WSiO4 in F-43m, #216
functional: DFT-PBE
conventional cell volume: 542.8 Å³
number of atoms in the cell: 24

ZnNbN in Pm
functional: DFT (r2SCAN)
conventional cell volume: 916.5 Å³
number of formula units Z: 25

wurtzite MgS in P63mc, #186
functional: DFT (LDA)
conventional cell volume (Z = 2): 87.75 Å³

CdHgSe2 in R3m, #160
functional: r2SCAN+rVV10
conventional cell volume (hexagonal axes): 356.2 Å³
number of formula units Z: 3

SiC3O8 in C2
functional: MACE-MPA-0 (machine-learned potential)
conventional cell volume (Z = 2): 219.4 Å³

LiZrCu4 in F-43m, #216
functional: DFT (r2SCAN)
conventional cell volume (Z = 4): 330.7 Å³
volume per atom: 13.78 Å³

TlHgSbCl6 in P-31c, #163
functional: r2SCAN+rVV10
conventional cell volume (Z = 2): 554.4 Å³
volume per atom: 30.80 Å³

ZrSi2O6 in C222, #21
functional: MACE-MPA-0 (machine-learned potential)
conventional cell volume (18 atoms): 315.0 Å³